Calculated properties

Within HSE, a N substitutional on O (NO) in Ruddlesden–Popper Sn2Ba3O7 (Wyckoff site 8g, x = 0, y = 0.5, z = 0.1) is found to have a charge-state transition level (0/+) referenced to the VBM of 1.08 eV, a charge-state transition level (0/+) under the CBM of 2.46 eV, a charge-state transition level (−/0) referenced to the VBM of 2.20 eV and a charge-state transition level (−/0) under the CBM of 1.34 eV.

Interstitial Te in Mg2TeS (space group P3m1) was studied in DD-RSH-CAM (remark: further charges may be stable), where its charge-state transition level (0/2+) referenced to the VBM equals 0.34 eV and its charge-state transition level (0/2+) under the CBM equals 2.75 eV.

A F substitutional on O (FO) in pseudowollastonite (calcium metasilicate) (space group C2/c, No. 15) (8f site at (0.15, 0.15, 0.19)) was studied in r2SCAN with HSE06 band edges, where its charge-state transition level (−/+) referenced to the VBM equals 4.98 eV and its charge-state transition level (−/+) under the CBM equals 1.55 eV.

Within HSE, N on O's site in RbYO2 (space group R-3m) is found to have a charge-state transition level (−/0) referenced to the VBM of 2.48 eV and a charge-state transition level (−/0) under the CBM of 2.69 eV.

F on Te's site in Cd3BeTe4 (space group I-42m) was studied in r2SCAN+rVV10 with HSE06 band edges, where its charge-state transition level (−/+) referenced to the VBM equals 0.97 eV and its charge-state transition level (−/+) under the CBM equals 1.09 eV.

N on O's site in Ba4Nb2TeO12 (space group R3m) (site 9b at 0.17 0.83 0.33) was studied in HSE, where its charge-state transition level (2+/3+) referenced to the VBM equals 0.21 eV, its charge-state transition level (2+/3+) under the CBM equals 4.22 eV, its charge-state transition level (0/2+) referenced to the VBM equals 1.33 eV, its charge-state transition level (0/2+) under the CBM equals 3.10 eV, its charge-state transition level (−/0) referenced to the VBM equals 1.52 eV and its charge-state transition level (−/0) under the CBM equals 2.91 eV.

Within HSE, a Mn substitutional on Cu (MnCu) in CuPN2 (space group I-42d, No. 122) is found to have a charge-state transition level (0/+) referenced to the VBM of 3.03 eV and a charge-state transition level (0/+) under the CBM of 0.25 eV.

Interstitial Ru in amorphous InGaZnO4 (mean over sites) was studied in r²SCAN (remark: the same calculation in HSE06 failed its lab check; a learned potential made the glass), where its charge-state transition level (2+/3+) referenced to the VBM equals 1.20 eV and its charge-state transition level (+/2+) referenced to the VBM equals 2.14 eV.

Within HSE, Ag on Nb's site in amorphous Nb2O5 (mean over sites) (remark: this method failed its lab check; a learned potential made the glass) is found to have a charge-state transition level (4−/3−) referenced to the VBM of 2.24 eV, a charge-state transition level (4−/3−) under the CBM of 2.07 eV, a charge-state transition level (2−/0) referenced to the VBM of 1.93 eV, a charge-state transition level (2−/0) under the CBM of 2.38 eV, a charge-state transition level (3−/−) referenced to the VBM of 2.07 eV and a charge-state transition level (3−/−) under the CBM of 2.24 eV.

Within HSE, a N self-interstitial (N_i) in Al17O21N3 (space group P1, No. 1) is found to have a charge-state transition level (0/+) referenced to the VBM of 2.26 eV and a charge-state transition level (0/+) under the CBM of 3.61 eV.

Within HSE, a C substitutional on O (CO) in anticotunnite lithia (remark: further charges may be stable) is found to have a charge-state transition level (2+/4+) referenced to the VBM of 1.80 eV, a charge-state transition level (2+/4+) under the CBM of 5.69 eV, a charge-state transition level (0/2+) referenced to the VBM of 2.39 eV, a charge-state transition level (0/2+) under the CBM of 5.10 eV, a charge-state transition level (−/0) referenced to the VBM of 3.60 eV and a charge-state transition level (−/0) under the CBM of 3.89 eV.

Within HSE, a F substitutional on O (FO) in silver ditungstate (space group P-1, No. 2) (Wyckoff 2i, at 0.17 0.51 0.7 in direct coordinates) (remark: further charges may be stable) is found to have a charge-state transition level (0/+) referenced to the VBM of 2.27 eV and a charge-state transition level (0/+) under the CBM of 0.59 eV.

A C substitutional on N (CN) in sinoite (disilicon dinitride oxide) was studied in r2SCAN with HSE06 band edges, where its charge-state transition level (0/+) referenced to the VBM equals 0.33 eV, its charge-state transition level (0/+) under the CBM equals 6.28 eV, its charge-state transition level (−/0) referenced to the VBM equals 2.79 eV and its charge-state transition level (−/0) under the CBM equals 3.82 eV.

Within r2SCAN with HSE06 band edges, a Mg substitutional on La (MgLa) in BiLaBa2O6 (space group C2/m, No. 12) is found to have a charge-state transition level (+/2+) referenced to the VBM of 1.13 eV, a charge-state transition level (+/2+) under the CBM of 2.36 eV, a charge-state transition level (−/+) referenced to the VBM of 1.20 eV and a charge-state transition level (−/+) under the CBM of 2.30 eV.

Within r2SCAN with HSE06 band edges, a N substitutional on O (NO) in melilite-type MgBa2Ge2O7 (Wyckoff 2c, x = 0, y = 0.5, z = 0.84) is found to have a charge-state transition level (0/+) referenced to the VBM of 0.89 eV, a charge-state transition level (0/+) under the CBM of 4.62 eV, a charge-state transition level (−/0) referenced to the VBM of 2.51 eV and a charge-state transition level (−/0) under the CBM of 3.01 eV.

Mg on the Al site (MgAl) in T2-Al2MgC2 was studied in DD-RSH-CAM (remark: further charges may be stable), where its charge-state transition level (−/0) referenced to the VBM equals 0.15 eV and its charge-state transition level (−/0) under the CBM equals 2.48 eV.

Si on P's site in Ca5Al2P6 (space group Pbam) (site 4h at 0.01 0.41 0.5) was studied in HSE, where its charge-state transition level (0/+) referenced to the VBM equals 0.15 eV, its charge-state transition level (0/+) under the CBM equals 1.04 eV, its charge-state transition level (−/0) referenced to the VBM equals 0.67 eV and its charge-state transition level (−/0) under the CBM equals 0.52 eV.

A C substitutional on O (CO) in silver aluminum oxide (space group Pna21, No. 33) (crystallographic site 4a located at 0.12, 0.17, 0.44) was studied in DD-RSH-CAM, where its charge-state transition level (+/2+) referenced to the VBM equals 0.36 eV, its charge-state transition level (+/2+) under the CBM equals 3.54 eV, its charge-state transition level (0/+) referenced to the VBM equals 2.11 eV, its charge-state transition level (0/+) under the CBM equals 1.79 eV, its charge-state transition level (−/0) referenced to the VBM equals 2.86 eV and its charge-state transition level (−/0) under the CBM equals 1.03 eV.

The In–Cl complex (InCd–ClTe) in zinc-blende cadmium telluride (space group F-43m, No. 216) was studied in r²SCAN, where its charge-state transition level (0/2+) referenced to the VBM equals 0.68 eV.

Within r2SCAN with HSE06 band edges, a Sr substitutional on Ag (SrAg) in silver thiogallate (space group Pna21, No. 33) is found to have a charge-state transition level (0/+) referenced to the VBM of 2.35 eV and a charge-state transition level (0/+) under the CBM of 0.03 eV.

Within PBE0, the H–vacancy complex (H_i–V_Al) in alpha-aluminum oxide (remark: the host may rearrange around v_Al–H_i(+2); the host may rearrange around v_Al–H_i(+1)) is found to have a charge-state transition level (+/2+) referenced to the VBM of 1.08 eV.

An Y substitutional on C (YC) in 4H-silicon carbide (crystallographic site 2a located at 0, 0, 0.19) was studied in DD-RSH-CAM (remark: further charges may be stable), where its charge-state transition level (2+/3+) referenced to the VBM equals 1.34 eV, its charge-state transition level (2+/3+) under the CBM equals 2.01 eV, its charge-state transition level (+/2+) referenced to the VBM equals 2.10 eV, its charge-state transition level (+/2+) under the CBM equals 1.26 eV, its charge-state transition level (−/+) referenced to the VBM equals 2.70 eV and its charge-state transition level (−/+) under the CBM equals 0.66 eV.

The Ta–Lu complex (TaHf–LuHf) in monoclinic hafnia was studied in r²SCAN, where its charge-state transition level (−/0) referenced to the VBM equals 4.07 eV and its charge-state transition level (2−/−) referenced to the VBM equals 4.55 eV.

A N substitutional on O (NO) in silicon pyrophosphate (space group P63/m, No. 176) (2c position, (x, y, z) = (1/3, 2/3, 0.25)) was studied in HSE, where its charge-state transition level (0/+) referenced to the VBM equals 0.71 eV, its charge-state transition level (0/+) under the CBM equals 7.48 eV, its charge-state transition level (−/0) referenced to the VBM equals 2.43 eV and its charge-state transition level (−/0) under the CBM equals 5.76 eV.

Within DD-RSH-CAM, a Zn substitutional on Sb (ZnSb) in orthorhombic antimony triselenide (space group Pnma, No. 62) (Wyckoff 4c, x = 0.03, y = 0.25, z = 0.17) is found to have a charge-state transition level (−/+) referenced to the VBM of 0.46 eV and a charge-state transition level (−/+) under the CBM of 0.93 eV.

Within r2SCAN with HSE06 band edges, a Si substitutional on B (SiB) in bismuth orthoborate (space group P21/c, No. 14) is found to have a charge-state transition level (0/+) referenced to the VBM of 3.26 eV, a charge-state transition level (0/+) under the CBM of 1.16 eV, a charge-state transition level (−/0) referenced to the VBM of 3.49 eV and a charge-state transition level (−/0) under the CBM of 0.93 eV.

Li on Ga's site next to interstitial Li in beta-Ga2O3 (space group C2/m) was studied in PBE0, where its charge-state transition level (0/+) referenced to the VBM equals 1.37 eV and its charge-state transition level (−/0) referenced to the VBM equals 1.39 eV.

A Zn vacancy (VZn) in zinc orthostannate (space group Cmmm, No. 65) was studied in HSE (remark: further charges may be stable), where its charge-state transition level (+/2+) referenced to the VBM equals 0.21 eV, its charge-state transition level (+/2+) under the CBM equals 2.27 eV, its charge-state transition level (−/+) referenced to the VBM equals 0.62 eV, its charge-state transition level (−/+) under the CBM equals 1.87 eV, its charge-state transition level (2−/−) referenced to the VBM equals 0.88 eV and its charge-state transition level (2−/−) under the CBM equals 1.61 eV.

La on Sr's site in SrY2S4 (space group Cmcm) was studied in r2SCAN+rVV10 with HSE06 band edges (remark: Its formation energy is below zero at every Fermi level, so either the crystal takes up this defect in bulk, or a competing phase that would limit it isn't listed), where its charge-state transition level (0/+) referenced to the VBM equals 2.22 eV and its charge-state transition level (0/+) under the CBM equals 0.02 eV.

Within r2SCAN with HSE06 band edges, a Mo substitutional on As (MoAs) in SrAs2O6 (space group P-31m, No. 162) is found to have a charge-state transition level (0/+) referenced to the VBM of 3.00 eV and a charge-state transition level (0/+) under the CBM of 2.59 eV.

N on Se's site in Cu3Ga3Te4Se2 (space group C2) (site 4c at 0.16 0.75 0.66) was studied in r2SCAN+rVV10 with HSE06 band edges, where its charge-state transition level (−/0) referenced to the VBM equals 0.03 eV and its charge-state transition level (−/0) under the CBM equals 1.28 eV.

A Te substitutional on Sb (TeSb) in hexagonal rubidium antimonide was studied in HSE, where its charge-state transition level (0/+) referenced to the VBM equals 0.63 eV and its charge-state transition level (0/+) under the CBM equals 0.02 eV.